Computed values

Q: What does r2SCAN meta-GGA give for tetragonal Tl₄LiF₅ in #87?
A: The electron density-of-states effective mass is 0.42 mₑ, the 300 K effective density of conduction-band states N_C is 6.9e+18 per cm³, the energy difference between the first and second conduction bands is 0.62 eV, the hole effective mass m_h* is 1.2 mₑ, the valence band DOS mass is 1.2 mₑ and the N_V (300 K) is 3.5e+19 per cm³.

Q: What does r2SCAN+rVV10 give for trigonal K₆Po₂O in #164?
A: The electron density-of-states effective mass is 0.25 mₑ, the 300 K effective density of conduction-band states N_C is 3.2e+18 per cm³, the energy difference between the first and second conduction bands is 2.16 eV, the hole effective mass m_h* is 3.3 mₑ, the valence band DOS mass is 4.3 mₑ and the N_V (300 K) is 2.2e+20 per cm³.

Q: What does r2SCAN meta-GGA give for hexagonal In₆Ca₂RaO₁₂ in #174?
A: The electron density-of-states effective mass is 0.26 mₑ, the 300 K effective density of conduction-band states N_C is 3.3e+18 per cm³, the energy difference between the first and second conduction bands is 1.59 eV, the hole effective mass m_h* is 6.1 mₑ, the valence band DOS mass is 16 mₑ and the N_V (300 K) is 1.6e+21 per cm³.

Task: estimate the r2SCAN meta-GGA result for trigonal Cr₂ScKO₈ in #164.
Answer: electron density-of-states effective mass 3.5 mₑ, 300 K effective density of conduction-band states N_C 1.6e+20 per cm³, energy difference between the first and second conduction bands 0.00 eV, hole effective mass m_h* 2.8 mₑ, valence band DOS mass 4.7 mₑ and N_V (300 K) 2.6e+20 per cm³

Task: estimate the r2SCAN+rVV10 result for monoclinic SnBeRbCl₅ in #15.
Answer: electron density-of-states effective mass 1.6 mₑ, 300 K effective density of conduction-band states N_C 5.1e+19 per cm³, energy difference between the first and second conduction bands 0.16 eV, hole effective mass m_h* 1.2 mₑ, valence band DOS mass 1.4 mₑ and N_V (300 K) 4e+19 per cm³

Task: estimate the r2SCAN meta-GGA result for triclinic Hg₂F₅ in #2.
Answer: electron density-of-states effective mass 7.1 mₑ, 300 K effective density of conduction-band states N_C 4.8e+20 per cm³, energy separation to the next conduction band of the same spin 0.01 eV, hole effective mass m_h* 6.7 mₑ, valence band DOS mass 8.7 mₑ and N_V (300 K) 6.5e+20 per cm³

Task: estimate the r2SCAN+U result for monoclinic Co₃Li₅O₈ in #12.
Answer: electron density-of-states effective mass 25 mₑ, 300 K effective density of conduction-band states N_C 3.2e+21 per cm³, energy separation to the next conduction band of the same spin 0.00 eV, hole effective mass m_h* 4.6 mₑ, valence band DOS mass 5.9 mₑ and N_V (300 K) 3.6e+20 per cm³

Q: What does r2SCAN+rVV10 give for orthorhombic LiRb₃Se₂ in #72?
A: The electron density-of-states effective mass is 0.32 mₑ, the 300 K effective density of conduction-band states N_C is 4.5e+18 per cm³, the energy difference between the first and second conduction bands is 1.39 eV, the hole effective mass m_h* is 2.6 mₑ, the valence band DOS mass is 6.4 mₑ and the N_V (300 K) is 4e+20 per cm³.